Computed values

crystal & space group & method & remark & result \\
\hline
trigonal YAl$_2$N$_3$ & #164 & PET-OMAD-S (machine-learned potential) & - & volume of the conventional unit cell (6 atoms) 61.48 Å³ \\
cubic Ho$_3$MgC & #221 & r²SCAN & - & volume of the conventional unit cell (5 atoms) 120.3 Å³ \\
diamond-structure Pb & Fd-3m & MACE-MPA-0 (machine-learned potential) & - & volume of the conventional unit cell (8 atoms) 340.3 Å³ \\
cubic Ba$_4$Re$_6$O$_{19}$ & #197 & r²SCAN & - & volume of the conventional unit cell 828.2 Å³; number of atoms in the cell 58 \\
tetragonal BaScHS$_2$ & #123 & r²SCAN & - & volume of the conventional unit cell 106.4 Å³; number of atoms in the cell 5 \\
Ag2In5Al & I4/mmm & MACE-MPA-0 (machine-learned potential) & - & volume of the conventional unit cell 373.9 Å³; number of formula units Z 2; volume per atom 23.37 Å³ \\
monoclinic Y$_4$ZrNbZn$_6$ & #12 & GGA-PBEsol & - & volume of the conventional unit cell (24 atoms) 474.9 Å³ \\
triclinic Ba$_4$NiPt$_7$P$_{12}$ & #2 & GGA-PBEsol & - & volume of the conventional unit cell 525.4 Å³; number of atoms in the cell 24; volume per atom 21.89 Å³ \\
monoclinic ScHOSe & #11 & r²SCAN & - & volume of the conventional unit cell (Z = 2) 114.8 Å³ \\
orthorhombic Ca$_2$Au$_3$Ga & #25 & MS0 & doubtful: it relaxed to a cell whose proportions differ from the given one's by over 8% & volume of the conventional unit cell 135.2 Å³; number of atoms in the cell 6 \\
triclinic La$_3$YCu$_4$S$_4$Te$_4$ & #1 & PET-MAD-S 1.6+D3(BJ) (machine-learned potential) & - & volume of the conventional unit cell (16 atoms) 364.2 Å³ \\
β-AgAlO$_2$ & - & GGA-PBEsol & - & volume of the conventional unit cell 201.0 Å³; number of atoms in the cell 16; volume per atom 12.56 Å³ \\
rhombohedral Zn$_2$HfSnO$_6$ & #146 & GGA-PBEsol & - & volume of the conventional unit cell (hexagonal axes, 60 atoms) 682.4 Å³; volume per atom 11.37 Å³ \\
Ca3STe2 & I4/mmm & PET-OMat-S (machine-learned potential) & - & volume of the conventional unit cell 357.0 Å³; number of atoms in the cell 12 \\
tetragonal LaCoPb$_6$ & #123 & r²SCAN & - & volume of the conventional unit cell (8 atoms) 236.2 Å³ \\
rhombohedral CdSnSTe & #160 & PET-OMat-S (machine-learned potential) & - & volume of the conventional unit cell (hexagonal axes, Z = 3) 390.4 Å³ \\
LuPb2AsO6 & P4/mmm & MACE-MPA-0 (machine-learned potential) & - & volume of the conventional unit cell (10 atoms) 138.0 Å³ \\
Zn3SeTe2 & P3m1 & r²SCAN & - & volume of the conventional unit cell (Z = 1) 159.5 Å³; volume per atom 26.58 Å³ \\
rhombohedral HgMg$_2$S$_2$Se & #160 & r2SCAN+D3(BJ)-ATM & - & volume of the conventional unit cell (hexagonal axes, Z = 3) 442.2 Å³ \\
tetragonal MgPd$_2$Ag & #139 & r²SCAN & - & volume of the conventional unit cell 126.9 Å³; number of atoms in the cell 8 \\
monoclinic Ba$_4$PdP & #12 & r2SCAN+rVV10 & - & volume of the conventional unit cell (12 atoms) 572.6 Å³ \\
tetragonal TaNi$_6$Cd & #123 & LAK & - & volume of the conventional unit cell (Z = 1) 103.9 Å³ \\
K3Ba3NbO7 & R3 & HSE & - & volume of the conventional unit cell (hexagonal axes, 42 atoms) 784.6 Å³; volume per atom 18.68 Å³ \\
trigonal ReWS$_3$Se & #156 & r2SCAN+D3(BJ) & - & volume of the conventional unit cell 109.8 Å³; number of formula units Z 1 \\
tetragonal MgHgSn$_2$As$_4$ & #82 & r2SCAN+rVV10 & - & volume of the conventional unit cell 442.9 Å³; number of formula units Z 2 \\
tetragonal Hg$_3$Cu & #139 & GGA-PBEsol & - & volume of the conventional unit cell 152.4 Å³; number of atoms in the cell 8 \\
trigonal Cr$_2$WVN$_4$ & #156 & GGA-PBEsol & - & volume of the conventional unit cell (Z = 2) 137.7 Å³; volume per atom 8.608 Å³ \\
K$_{2}$PRb & Fm-3m & PET-MAD-S 1.6 (machine-learned potential) & - & volume of the conventional unit cell (16 atoms) 509.6 Å³ \\
rhombohedral RbCuO & #167 & GGA-PBE & - & volume of the conventional unit cell (hexagonal axes) 1270 Å³; number of formula units Z 18; volume per atom 23.52 Å³ \\
orthorhombic LuWB$_4$ & #65 & GGA-PBE & - & volume of the conventional unit cell (24 atoms) 248.2 Å³ \\
monoclinic Mg$_3$As$_2$ & #12 & r2SCAN+rVV10 & - & volume of the conventional unit cell (Z = 6) 648.3 Å³ \\
tetragonal NaCdSb & #129 & PET-OMAD-S (machine-learned potential) & - & volume of the conventional unit cell 161.8 Å³; number of formula units Z 2 \\